DFT results

We ran r2SCAN+rVV10 on Np2H2I3Cl (P3m1) and found that its EFG V<sub>zz</sub> (Cl) is 0.027 ×10²¹ V/m², its asymmetry parameter of the electric field gradient at Cl is 0.00, its absolute value of the nuclear quadrupole coupling constant of chlorine is 0.052 MHz and its highest NQR transition frequency for Cl is 0.026 MHz.